First-principles data

Calculations on a sulfur substitutional on phosphorus in CuSrP [P63/mmc, hexagonal] (1 in 8) with PET-OMat-S (machine-learned potential) yield a substitutional energy of -0.48 eV.
With PET-MAD-S 1.6 (machine-learned potential), we obtain for a germanium substitutional on antimony in SbI4 [Imma, orthorhombic] (1 in 6) (remark: doubtful: it includes the strain energy of another functional's geometry) a substitutional energy of 0.55 eV.
With r²SCAN, we obtain for a manganese substitutional on vanadium in C15 V2Zr (1 in 16) a substitutional energy of -0.90 eV.
Calculations on a phosphorus substitutional on germanium (site 8 of 13) in SnGe13Si2 [P3m1, trigonal] (1 in 39) with PBE (remark: doubtful) yield a substitutional energy of -0.19 eV.
Calculations on a lead substitutional on sodium in NaAu2 [Fd-3m, cubic] (1 in 8) with PBE+D3(BJ) yield a substitutional energy of 0.96 eV.
Calculations on a bromine substitutional on selenium (3-fold site) in Sb4Se3Te3 [P-1, triclinic] (1 in 9) with PBE yield a substitutional energy of -0.21 eV.
With PET-OMat-S (machine-learned potential), we obtain for a bismuth substitutional on silicon in C40 molybdenum disilicide (1 in 18) a substitutional energy of 4.17 eV.
Calculations on a chlorine substitutional on tellurium (site 2 of 2) in TaHf4S6Te4 [P-3m1, trigonal] (1 in 16) with r²SCAN+rVV10 (remark: doubtful: it includes the strain energy of another functional's geometry) yield a substitutional energy of -1.36 eV.
Calculations on a nitrogen substitutional on carbon (next to 3 Cr and 3 Mo) in MoCrTaC3 [P3m1, trigonal] (under +1% of biaxial strain in the (0001) plane, 1 in 12) with PBE yield a substitutional energy of -0.85 eV.
With PBE, we obtain for an oxygen substitutional on nitrogen in calcium nitride chloride [R-3m, rhombohedral] (1 in 7) (remark: doubtful: it includes the strain energy of another functional's geometry) a substitutional energy of -2.16 eV.
With PET-OMat-S+D3(BJ) (machine-learned potential), we obtain for In substituting for Mg (site 2 of 3) in MgSnO2 [Pm] (1 in 6) a substitutional energy of 3.40 eV.
With PBE, we obtain for a cobalt substitutional on copper in Cu2YBaO5 [P4/mmm, tetragonal] (1 in 8) a substitutional energy of -1.39 eV.
Calculations on an indium substitutional on zinc (site 5 of 6) in Zn6S5Te [Cm, monoclinic] (1 in 12) with LDA (remark: doubtful: it includes the strain energy of another functional's geometry) yield a substitutional energy of 1.45 eV.
Calculations on Zr substituting for Ti (next to 3 Ge and 7 Si) in Ti2GeSi3 [C2] (1 in 12) with optB88-vdW (remark: doubtful: it includes the strain energy of another functional's geometry) yield a substitutional energy of -0.02 eV.
Calculations on a phosphorus substitutional on carbon in rocksalt hafnium carbide [Fm-3m, cubic] (1 in 16) with PET-MAD-S 1.6 (machine-learned potential) yield a substitutional energy of 0.22 eV.
With PBEsol, we obtain for a sulfur substitutional on phosphorus in K4PCl [R-3m, rhombohedral] (1 in 4) a substitutional energy of -2.25 eV.